r²SCAN run on CaScIn [P63/mmc] finished: unit cell volume (Z = 2) = 159.4 Å³, volume per atom = 26.57 Å³
r²SCAN run on MnP-type platinum monogermanide [No. 62] finished: unit cell volume (8 atoms) = 132.1 Å³
PET-OMat-S+D3(BJ) (machine-learned potential) run on triclinic Y₂Cl₂I₃Br [No. 1] finished: unit cell volume = 303.1 Å³, number of formula units Z = 1
r²SCAN run on orthorhombic YSc₂S₄ [No. 63] finished: unit cell volume (Z = 4) = 568.1 Å³
SevenNet-0 (machine-learned potential) run on HfTi2N3 [R32] finished: unit cell volume (hexagonal axes, 18 atoms) = 190.5 Å³
HSE run on triclinic Cs₂Sn₅Si₃B₁₆N₁₆F₂₄ [No. 1] finished: unit cell volume = 1074 Å³, number of formula units Z = 1
r2SCAN+D3(BJ) run on WTiSe4 [Pmma] finished: unit cell volume (Z = 2) = 254.7 Å³, volume per atom = 21.22 Å³
r2SCAN+U run on monoclinic Fe₂O(AsO₄) [No. 14] finished: unit cell volume = 426.2 Å³, number of formula units Z = 4, volume per atom = 13.32 Å³
r²SCAN run on monoclinic Na₂SiSe₃ [No. 14] finished: unit cell volume (24 atoms) = 627.7 Å³
r²SCAN run on cubic Ta₃Ga [No. 223] finished: unit cell volume = 137.5 Å³, number of formula units Z = 2
r2SCAN+U run on tetragonal MgV₂O₃ [No. 139] finished: unit cell volume = 118.6 Å³, number of atoms in the cell = 12
r²SCAN run on SrSb [P63/mmc] finished: unit cell volume (Z = 4) = 299.8 Å³
r²SCAN run on trigonal La₂SSeH₂ [No. 164] finished: unit cell volume = 113.8 Å³, number of formula units Z = 1, volume per atom = 18.97 Å³
PET-OMAD-S (machine-learned potential) run on tetragonal BeZnSn₂As₄ [No. 121] finished: unit cell volume (Z = 2) = 375.5 Å³, volume per atom = 23.47 Å³
r2SCAN+rVV10 run on rhombohedral MgRh₄Zn₃ [No. 166] finished: unit cell volume (hexagonal axes) = 323.0 Å³, number of formula units Z = 3, volume per atom = 13.46 Å³
HSE run on hexagonal calcium selenide (CaSe) [No. 194] finished: unit cell volume (4 atoms) = 106.4 Å³
HSE run on orthorhombic Ni₂Al [No. 36] finished: unit cell volume (12 atoms) = 139.9 Å³
MACE-MPA-0 (machine-learned potential) run on tetragonal CeNi₂Ge₂ [No. 139] finished: unit cell volume = 166.6 Å³, number of formula units Z = 2
MACE-MPA-0 (machine-learned potential) run on orthorhombic iron dinitride (FeN₂) [No. 58] (remark: doubtful: it relaxed to a cell whose proportions differ from the given one's by over 8%) finished: unit cell volume = 47.16 Å³, number of atoms in the cell = 6
r²SCAN run on hexagonal Hf₂PtAl₃ [No. 194] finished: unit cell volume = 201.2 Å³, number of formula units Z = 2
r2SCAN+rVV10 run on tetragonal Li₂PdI₄ [No. 87] finished: unit cell volume (Z = 2) = 447.9 Å³
GGA-PBE run on monoclinic KOH [P21] finished: unit cell volume (Z = 2) = 87.12 Å³
r²SCAN run on orthorhombic Ru₆ZnGa₅ [No. 65] finished: unit cell volume (Z = 2) = 323.8 Å³
PET-OMat-S (machine-learned potential) run on IrAl5 [Pmmm] finished: unit cell volume = 91.33 Å³, number of atoms in the cell = 6, volume per atom = 15.22 Å³
r²SCAN run on rhombohedral ScAl₂CNO [No. 166] finished: unit cell volume (hexagonal axes, Z = 6) = 400.3 Å³, volume per atom = 11.12 Å³
r2SCAN+rVV10 run on As [R-3m] finished: unit cell volume (hexagonal axes) = 285.0 Å³, number of atoms in the cell = 12, volume per atom = 23.75 Å³
r²SCAN run on tetragonal Sn₄CdS₃Se₂ [No. 107] finished: unit cell volume = 510.9 Å³, number of formula units Z = 2
r2SCAN+rVV10 run on Pt2Te [P63/mmc] finished: unit cell volume = 115.9 Å³, number of formula units Z = 2
HSE12 run on tetragonal ordered Sr₂Sb₀.₅As₀.₅ [No. 123] finished: unit cell volume (6 atoms) = 221.7 Å³
r²SCAN run on orthorhombic LiZr₂N₃ [No. 71] finished: unit cell volume (12 atoms) = 140.5 Å³
r²SCAN run on LuMg2Cr3S8 [R-3m] finished: unit cell volume (hexagonal axes) = 837.9 Å³, number of formula units Z = 3
Stillinger-Weber (force field) run on monoclinic ordered Hg₀.₆Zn₀.₄Se [No. 8] finished: unit cell volume = 516.9 Å³, number of atoms in the cell = 20